DFT results

orthorhombic AlCuPt [No. 40]
functional: r2SCAN
volume of the conventional unit cell (Z = 4): 162.7 Å³
volume per atom: 13.56 Å³

Ir2Si [Pnma]
functional: LDA
volume of the conventional unit cell (Z = 4): 157.7 Å³

rhombohedral BiGaInP [No. 160]
functional: PET-OMat-S (machine-learned potential)
volume of the conventional unit cell (hexagonal axes): 357.2 Å³
number of atoms in the cell: 12

triclinic HfN2Zr [No. 2]
functional: PET-MAD-S 1.6 (machine-learned potential)
volume of the conventional unit cell: 94.25 Å³
number of formula units Z: 2

orthorhombic SiZr3 [No. 62]
functional: r2SCAN
volume of the conventional unit cell (Z = 4): 334.6 Å³

hexagonal B2CrIr2Ti [No. 189]
functional: r2SCAN
volume of the conventional unit cell: 203.0 Å³
number of formula units Z: 3

ZrAuGe2 [P4/mmm]
functional: LAK
volume of the conventional unit cell: 74.46 Å³
number of atoms in the cell: 4

rhombohedral CTa2Zn [No. 160]
functional: HSE06
volume of the conventional unit cell (hexagonal axes): 172.0 Å³
number of formula units Z: 3

Ag2HgSnSTe3 [Cc]
functional: r2SCAN
volume of the conventional unit cell: 1007 Å³
number of formula units Z: 4

MoSi2-type Ti2Pd [I4/mmm]
functional: BEEF-vdW
volume of the conventional unit cell (Z = 2): 97.70 Å³

tetragonal AuRh [No. 141]
functional: vdW-DF
volume of the conventional unit cell: 137.2 Å³
number of formula units Z: 4
volume per atom: 17.15 Å³

La3LuS4 [Pm-3m]
functional: PET-OMat-S (machine-learned potential)
volume of the conventional unit cell (Z = 1): 192.6 Å³